DFT results

Within r²SCAN, BaCaGe3 in Cmcm is found to have an energy above the hull (EAH) of 59 meV per atom, a crystal binding energy relative to isolated atoms of 3.77 eV per atom, a total DOS at the Fermi energy of 0.37 per eV per atom, a bare linear specific-heat coefficient γ_b of 4.40 mJ/(mol K²) and a density ρ of 4.80 g cm⁻³. Sr2NdRuO6 in P21/c was studied in PET-OMat corrected by r²SCAN, by thermodynamic integration, where its ΔH_fus (DFT-corrected potential) equals 214 kJ/mol, its ΔV_fus/V (interatomic potential with DFT correction) equals 18.0 % and its melting temperature T_m equals 1951 K. Within r²SCAN+rVV10, K3PtP2 in C2/c is found to have an energy above the hull (EAH) of 48 meV per atom, a crystal binding energy relative to isolated atoms of 3.20 eV per atom, a total DOS at the Fermi energy of 0.13 per eV per atom, a bare linear specific-heat coefficient γ_b of 1.86 mJ/(mol K²), a density ρ of 3.65 g cm⁻³ and a spin-orbit-corrected formation energy per atom of -0.523 eV per atom. Mn2FeNi in Cmmm, orthorhombic was studied in PBEsol+DMFT, where its electronic specific heat coefficient C_el/T equals 42.72 mJ/(mol K²).